## Nb6MnRu (No. 139)
r²SCAN results
V/N: 16.8 Å^3/atom

## Mg4In4Ga (I4/mmm)
r²SCAN results
plasma frequency: 7.40 eV
Fermi-surface rms average of vF: 11.5 ×10⁵ m/s
ρλ: 10.9 ×10⁻¹⁶ Ω m²
minimum plasma frequency: 7.21 eV
ħω_p (max): 7.49 eV
ρλ along the most favorable axis: 10.8 ×10⁻¹⁶ Ω m²